Computed values

Gd2PtAl6Si4 [R-3m]; PBE; unit cell volume (hexagonal axes): 772.6 Å³; number of atoms in the cell: 39
MnScInAlO6 [No. 157]; r²SCAN; volume of the unit cell: 326.1 Å³; number of formula units Z: 3; volume per atom: 10.87 Å³
Ag-Au-In compound Ag2AuIn [No. 156]; TPSS; unit cell volume (Z = 1): 74.32 Å³
Ti3GeO8 [No. 65]; HSEsol; unit cell volume: 236.4 Å³; number of atoms in the cell: 24; volume per atom: 9.850 Å³
HfZrPtSe6 [P3m1]; rVV10; unit cell volume (Z = 1): 222.3 Å³
Cs2Hg2ZnSnSb4 [No. 31]; HSE06; unit cell volume: 678.4 Å³; number of formula units Z: 2
LaInTeO6 [No. 163]; r²SCAN; volume of the conventional unit cell (Z = 2): 259.6 Å³; volume per atom: 14.42 Å³
RbDy(SeO4)2 [No. 147]; r²SCAN; volume of the conventional unit cell (Z = 1): 213.8 Å³
SrSbO2Cl [Cmcm]; r2SCAN+rVV10; unit cell volume (Z = 4): 368.2 Å³; volume per atom: 18.41 Å³
Mg-Sr compound Mg3Sr [No. 225]; LDA; cell volume: 422.9 Å³; number of formula units Z: 4
niobium rhenium oxide NbReO6 [No. 5]; r2SCAN+rVV10; volume of the unit cell (32 atoms): 574.4 Å³
indium gallium selenide InGaSe3 [No. 169]; r²SCAN; cell volume V (30 atoms): 819.9 Å³; volume per atom: 27.33 Å³
Pb2CGe [No. 115]; PBE; volume of the conventional unit cell: 103.3 Å³; number of atoms in the cell: 4
Mn3Co20B6 [Fm-3m]; r²SCAN; unit-cell volume: 1136 Å³; number of atoms in the cell: 116
Nb-W compound NbW [No. 123]; vdW-DF3-opt2; unit cell volume: 133.5 Å³; number of formula units Z: 4
Co2Se2BrCl [Pmm2]; r2SCAN+rVV10; cell volume: 119.3 Å³; number of formula units Z: 1